First-principles data

At the r2SCAN level, Cu₂O₃ (copper sesquioxide) (Fdd2, orthorhombic) shows a conventional cell volume (40 atoms) of 392.0 Å³.
According to r2SCAN, Ni2In-type barium dihydride has a conventional cell volume of 102.9 Å³, a number of formula units Z of 2 and a volume per atom of 17.14 Å³.
According to r2SCAN, Be2 Cu1 Ru1 (Fm-3m, cubic) has a conventional cell volume of 159.4 Å³ and a number of atoms in the cell of 16.
At the PBEsol level, Cr3 Ir1 (Immm, orthorhombic) shows a conventional cell volume (Z = 2) of 95.88 Å³.
According to HSE06, CuHg2GaTeS3 (P1) has a conventional cell volume of 193.8 Å³ and a number of formula units Z of 1.
According to r2SCAN, Ti3Os (Pm-3n) has a conventional cell volume of 125.0 Å³ and a number of formula units Z of 2.
At the r2SCAN+rVV10 level, Cu1 In5 K4 Se10 (I-4, tetragonal) shows a conventional cell volume of 1166 Å³ and a number of formula units Z of 2.
According to PET-OMat-S (machine-learned potential), C1 Nb2 V1 (P6₃/mmc, hexagonal) (remark: not the ground state) has a conventional cell volume of 116.4 Å³ and a number of atoms in the cell of 8.
At the r2SCAN+rVV10 level, UO₂(OH)₂ (uranyl dihydroxide) (Cmce, orthorhombic) shows a conventional cell volume of 294.0 Å³ and a number of atoms in the cell of 28.
At the PBEsol level, Ge1 Mg3 Si1 Y2 (P-1, triclinic) shows a conventional cell volume (Z = 2) of 305.3 Å³ and a volume per atom of 21.81 Å³.
At the PBE level, P1 Ru1 S1 (P2₁/c, monoclinic) shows a conventional cell volume of 184.3 Å³ and a number of atoms in the cell of 12.
At the MACE-MPA-0+D3(BJ) (machine-learned potential) level, Bi1 Li1 O2 (P2₁/m, monoclinic) shows a conventional cell volume of 119.7 Å³ and a number of atoms in the cell of 8.
At the r2SCAN level, Ca2MgSe3 (P-3m1) shows a conventional cell volume (6 atoms) of 145.2 Å³ and a volume per atom of 24.21 Å³.
According to EAM (force field), Fe1 Ni1 Pd1 Pt1 (Pmmm, orthorhombic) has a conventional cell volume (Z = 1) of 51.48 Å³.
According to PBEsol, Al5 As4 Sb1 (I-4m2, tetragonal) has a conventional cell volume of 482.4 Å³ and a number of formula units Z of 2.
According to HSE06, Br5 Cl1 Cs2 Hf1 (I4mm, tetragonal) has a conventional cell volume of 676.7 Å³, a number of atoms in the cell of 18 and a volume per atom of 37.59 Å³.
At the r2SCAN level, Cd1 Mg1 S2 (Pmn2₁, orthorhombic) shows a conventional cell volume of 191.7 Å³, a number of formula units Z of 2 and a volume per atom of 23.97 Å³.
According to HISS, Pb3ZnS3Te (Pm) has a conventional cell volume of 256.6 Å³ and a number of formula units Z of 1.
According to r2SCAN+rVV10, Ra2CaI6 (P-62m) has a conventional cell volume of 361.1 Å³ and a number of atoms in the cell of 9.
According to r2SCAN+U, Cr1 Mg14 O16 Zn1 (Pmmm, orthorhombic) has a conventional cell volume of 301.4 Å³ and a number of atoms in the cell of 32.
At the r2SCAN level, Bi2 Mg1 Mn1 O6 (P2₁/c, monoclinic) shows a conventional cell volume of 232.6 Å³ and a number of atoms in the cell of 20.
At the r2SCAN level, N4 Ta3 V1 (P-6m2, hexagonal) shows a conventional cell volume of 82.12 Å³, a number of formula units Z of 1 and a volume per atom of 10.27 Å³.
At the PBE+D3(BJ) level, ZrSe₂ (zirconium(IV) selenide) (P-3m1, trigonal) shows a conventional cell volume (3 atoms) of 72.64 Å³.
According to PBE, cubic aluminum monophosphide has a conventional cell volume of 166.9 Å³ and a number of formula units Z of 4.
At the AM05 level, TaAl2 (P4/mmm) shows a conventional cell volume (Z = 1) of 62.50 Å³.
According to r2SCAN+rVV10, NaZr₂(PO₄)₃ (sodium dizirconium tris(phosphate)) (R-3c, rhombohedral) has a conventional cell volume (hexagonal axes) of 1525 Å³, a number of atoms in the cell of 108 and a volume per atom of 14.12 Å³.
At the r2SCAN level, SrAu2Zn2 (P4/nmm) shows a conventional cell volume (10 atoms) of 212.9 Å³ and a volume per atom of 21.29 Å³.
At the r2SCAN+SOC level, Ge3 Pt1 Sr1 (I4mm, tetragonal) shows a conventional cell volume of 205.6 Å³ and a number of formula units Z of 2.
According to r2SCAN, ZrO₂ (zirconium(IV) oxide) (P4₂/nmc, tetragonal) has a conventional cell volume of 67.80 Å³ and a number of atoms in the cell of 6.
According to r2SCAN+D4, Ag4 O4 S1 (F-43m, cubic) has a conventional cell volume of 632.5 Å³ and a number of atoms in the cell of 36.
According to r2SCAN, C3 Ta2 V1 (P-3m1, trigonal) has a conventional cell volume (6 atoms) of 62.81 Å³ and a volume per atom of 10.47 Å³.
According to N12, Ga1 H5 Na2 (P4/mmm, tetragonal) has a conventional cell volume (Z = 1) of 96.22 Å³.